{"compound": "RaNi2(AsO4)2", "space_group": "R-3", "method": "r²SCAN+U shifted to the HSE06 gap", "direct absorption onset at α = 1 μm⁻¹ [eV]": 5.42, "computed onset–gap separation (E_onset − E_gap) [eV]": 0.64, "direct absorption onset at α = 10 μm⁻¹ [eV]": 5.65, "direct optical absorption coefficient α at λ = 589 nm [per μm]": 0.00, "maximum theoretical PV efficiency for a 0.5-micrometer-thick absorber (direct absorption only) [%]": 0.0}